InBP2 in R3m, no. 160 / WC / unit cell volume (hexagonal axes, Z = 3) 219.0 Å³ / volume per atom 18.25 Å³
NaCa2YPb2 in P-4m2 / r²SCAN / cell volume V 206.8 Å³ / number of formula units Z 1
Al3NiRhPt in Pmmm, no. 47 / PET-OMAD-S (machine-learned potential) / volume of the unit cell (12 atoms) 156.7 Å³
BaB2SiSe6 in P1, no. 1 / PBEsol / volume of the unit cell 219.3 Å³ / number of atoms in the cell 10
Pt4Cu3Sn in I4/mmm / r²SCAN / unit cell volume (16 atoms) 232.3 Å³ / volume per atom 14.52 Å³
Fe8Zn3CuO16 in P-4m2, no. 115 / r2SCAN+U / unit-cell volume (28 atoms) 300.7 Å³ / volume per atom 10.74 Å³
Cd3ZnS2Se2 in P3m1 / r²SCAN / unit-cell volume 204.9 Å³ / number of atoms in the cell 8 / volume per atom 25.61 Å³
CsCuO2 in Cmcm / PBEsol+D3(BJ) / cell volume (16 atoms) 328.7 Å³